DFT-r2SCAN run on MgAl3 (P63/mmc) finished: L* value = 96, CIELAB red-green coordinate a* = 0.00, b* value = 0.00, C* = 0.00
PBEsol+U run on BaSrCrTaO₆ (F-43m), at a pressure of 6 GPa (remark: not the ground state) finished: net magnetization = 0.3 μB/atom
PET-OMat-S (machine-learned potential) run on Ta₄GaSiN₂ (P-6m2) finished: modulus of rigidity (Hill average) = 75.03 GPa, E_Hill = 201.5 GPa, stiffness matrix element C11 = 261.1 GPa, stiffness matrix element C12 = 184.6 GPa, stiffness matrix element C13 = 174.8 GPa, stiffness matrix element C33 = 349.1 GPa
HSE06 + spin-orbit coupling run on CdGa₄As₄S (R3m) finished: intrinsic Seebeck coefficient at 600 K with DOS scattering = -980 μV K⁻¹, intrinsic Seebeck coefficient at 900 K with DOS scattering = -655 μV K⁻¹
r2SCAN with HSE06 band edges run on ZrRu contact to Cd₂SeTe (110) (remark: this method failed its lab check) finished: n-type Schottky barrier height = -0.42 eV, p-type Schottky barrier height = 1.52 eV
DFT-HSE06 run on CaNpBr₆ (C2/m) finished: calculated electronic band gap of a single layer = 2.92 eV
r2SCAN+rVV10 run on C7H14CuN4S2 (P21) finished: number of electrons in occupied 3d states per Cu atom = 9.3, VBM-referenced center of mass of the occupied Cu 3d partial DOS = -2.44 eV, number of electrons in occupied 2p states per C atom = 2.8, VBM-referenced center of mass of the occupied C 2p partial DOS = -5.09 eV, number of electrons in occupied 2p states per N atom = 3.7, VBM-referenced center of mass of the occupied N 2p partial DOS = -4.73 eV
r2SCAN+U+rVV10 run on NiHfCl₆ (P-31c), at 300 kelvin finished: median heat-carrier MFP = 23 nm, v_median of heat-carrying phonons = 1.9 km/s, median τ of heat-carrying phonons = 11 ps
DFT-r2SCAN run on Ba₂Ir₂Ga₂B (C2/m) finished: volume per atom = 24 Å³/atom
DFT-PBEsol run on high-pressure clinoenstatite (magnesium metasilicate), (100) plane strained biaxially by -1% (remark: doubtful) finished: harmonic mean of the directional hole effective masses = 2.445 m_e
DFT-HSE06 run on AuSbF6 (P-1) finished: calculated bandgap = 3.0 eV
r2SCAN+rVV10 shifted to the HSE06 gap run on ScSeBr (Pmmn) finished: calculated E_onset − Eg = 0.45 eV, direct optical absorption onset E_onset at 10 μm⁻¹ = 3.19 eV, 589 nm absorption coefficient due to k-conserving transitions = 0.00 per μm, ideal PCE at 0.5 μm absorber thickness (direct transitions only) = 5.8 %
DFT-r2SCAN run on CaCuIn₂ (Cmcm) (remark: metallic, and in good metals electrons carry most of the heat) finished: Wiedemann–Franz estimate of κe at T = 300 K = 50 W/m-K, B/G = 1.58, longitudinal acoustic velocity = 4.12 km/s, speed of sound (transverse waves) = 2.41 km/s, average sound speed v_avg = 2.67 km/s, Debye temperature (ΘD) = 284 K, κph,min = 0.63 W/m-K
DFT-r2SCAN run on tetragonal Nb₄N₃ finished: R at λ = 450 nm = 60 %, R at λ = 550 nm = 63 %, R at λ = 633 nm = 65 %, R at λ = 650 nm = 65 %
DFT-HSE06 run on KAgO₂ (Pmmm), (001) plane strained biaxially by -2% finished: calculated bandgap = 2.4 eV
r2SCAN+U run on MnSn(BO3)2 (R-3), (10-14) surface, ending in O over O and MnSnB2O2 finished: position of filled surface states above the valence band edge = 0.59 eV, energy of the lowest unoccupied surface state below the CBM = 0.41 eV, mean of the two principal surface stresses (tension positive) = 1.8 N/m